Simulation summary

Calculations on Ra$_2$HgSn (space group Amm2) with r2SCAN yield a magnetic moment per atom of 0.00 μB per atom.
Calculations on PdAu$_2$Zn (space group P4/mmm) with r2SCAN yield a CIELAB lightness L* of 83, an a* (CIELAB colour) of -1, a color parameter b* of 8 and a chroma C* of 8.
With r2SCAN, we obtain for CaLaAlO$_4$ (space group I4mm) a m$_e$* in the ab plane of 0.59 m₀ and an electron mass parallel to the c-axis of 1.0 m₀.
Calculations on F on Se's site in Al2Se3 (space group Cc) (site 4a at 0.2 0.09 0.63, in the growth that favours it most) with r2SCAN with HSE06 band edges yield a defect formation energy at the valence band maximum (q = +1) of -0.31 eV, a defect formation energy at the valence band maximum (q = 0) of 1.50 eV, a defect formation energy at the valence band maximum (q = -1) of 3.43 eV and a defect formation energy at the valence band maximum (q = -2) of 6.82 eV.